First-principles data

orthorhombic Al2YZr (Pmmm, #47) by DFT (r2SCAN) => plasma frequency 3.35 eV, rms Fermi velocity 3.95 ×10⁵ m/s, resistivity times mean free path 19.0 ×10⁻¹⁶ Ω m², lowest plasma frequency 3.15 eV, highest plasma frequency 3.72 eV, resistivity times mean free path along best axis 14.5 ×10⁻¹⁶ Ω m²
La6As3TeS2 (C2/m) by r2SCAN+rVV10 => nearest neighbours (La–As) 2.96 Å, nearest neighbours (La–S) 3.02 Å, nearest neighbours (La–Te) 3.17 Å
Ba2MoO5 (P1), (001) surface, ending in O over MoO, from the bulk band edges by DFT (r2SCAN) => surface electron affinity 3.42 eV
Sc2IrNi (Fm-3m) by DFT (PBEsol) => volume 15.8 Å³/atom
orthorhombic Cl4CrCs2 (Cmce, #64) by r2SCAN+U+rVV10 => electron mass (along c) 1.4 m_e, electron mass (along b) 1.4 m_e, electron mass (along a) 7.6 m_e
L12 Al3Sc, T = 300 K by DFT (r2SCAN) => median free path (heat carriers) 34 nm, median speed (heat carriers) 3.6 km/s, median lifetime (heat carriers) 10 ps
orthorhombic Ir3TiZr2 (Immm, #71) by DFT (r2SCAN) => elastic constant (C44) 106 GPa, elastic constant (C55) 53.7 GPa, elastic constant (C66) 108 GPa
monolayer antimonene on a W(110) electrode by r2SCAN+rVV10 => unrelaxed work of separation 1.861 J/m², spacing 2.525 Å, work function of the contact 4.961 eV, change of vacuum level on adding the sheet -0.559 eV
orthorhombic AlCrO4Zn (Imma, #74) by r2SCAN+U => vibrational free energy (50 K) 80 meV/atom, vibrational free energy (100 K) 79 meV/atom, vibrational free energy (200 K) 74 meV/atom, vibrational free energy (298 K) 62 meV/atom, vibrational free energy (600 K) -6 meV/atom, vibrational free energy (1000 K) -150 meV/atom
orthorhombic C3Si2Ta(110) surface (Cmc2_1, #36), 14.7 Å thin film by r2SCAN+SOC => surface energy 2.49 J/m2
tetragonal Bi4Hf3Pt4 (I-42m, #121) by DFT (r2SCAN) => calculated least direct gap 0.44 eV, calculated band gap with spin-orbit coupling 0.31 eV
hexagonal Ga3Hf3Nb2 (P6_3/mcm, #193) by DFT (r2SCAN) => reflectance (450 nm) 49 %, reflectance (550 nm) 55 %, reflectance (633 nm) 56 %, reflectance (650 nm) 55 %